Computed values

Within SCAN, PtNiAl2 in P21 is found to have a cell volume (Z = 2) of 104.5 Å³.

Within r2SCAN+rVV10, GdAg8Hg15ZnB7Se32 in P2, #3 is found to have a cell volume of 1528 Å³ and a number of formula units Z of 1.